DFT results

Lu2O3 (lutetium(III) oxide) (space group R-3c, #167)
functional: r²SCAN
ΔEf: -3.82 eV per atom
experiment: Lu2O3 (cubic, Ia-3): formation enthalpy = -1878.2 kJ/mol (298 K)

Zn2Cu4Si2Se7S (space group Pm, #6)
functional: r²SCAN+rVV10+SOC
remark: doubtful: it includes the strain energy of another functional's geometry
ΔEf: -0.50 eV per atom

Mo3TiC2N2 (space group P-3m1, #164)
functional: r²SCAN
ΔEf: -0.51 eV per atom

TlPd4Sb2As (space group Imm2, #44)
functional: r²SCAN
ΔEf: -0.38 eV per atom

CuPbNaO4 (space group Imma, #74)
functional: r²SCAN
ΔEf: -0.98 eV per atom

Zn2Gd (space group Fd-3m)
functional: GGA-PBEsol
remark: not the ground state
ΔEf: -0.35 eV per atom

WMoSe2S2 (space group P-6m2)
functional: r²SCAN+rVV10
ΔEf: -0.82 eV per atom

MnUBa2O6 (space group Fm-3m, #225)
functional: HSE
remark: doubtful: it includes the strain energy of another functional's geometry
ΔEf: -3.05 eV per atom

NbI5 (niobium pentaiodide) (space group P-1, #2)
functional: r²SCAN, corrected for spin-orbit coupling
ΔEf: -0.54 eV per atom
experiment: NbI5 (phase not stated): formation enthalpy = -268.6 kJ/mol (298 K)

ThBa3Se7 (space group Imm2, #44)
functional: PBE0
ΔEf: -1.88 eV per atom

RbBiCr2O8 (space group Pnna)
functional: r²SCAN
ΔEf: -1.86 eV per atom

ZrYBaRb3Sb4 (space group P1, #1)
functional: r²SCAN
ΔEf: -0.86 eV per atom